Calculated properties

[r²SCAN+rVV10 with HSE06 band edges] rhombohedral SrSn2As2(0001) on a tetragonal GeO2(100) substrate (remark: this method failed a lab check: a barrier's change between two metals on one substrate): electron barrier = -0.17 eV, hole barrier = 3.92 eV
[r²SCAN with HSE06 band edges] ReO3 on AlGaSb2(001) (remark: this method failed its lab check): electron barrier = 0.91 eV, hole barrier = -0.07 eV
[r²SCAN with HSE06 band edges] Ta2B on InGaP2(110) (remark: this method failed its lab check): electron barrier = 0.71 eV, hole barrier = 1.02 eV
[r²SCAN+rVV10 with HSE06 band edges] PbWO4(101) with a Rh(111) overlayer: electron barrier = 2.09 eV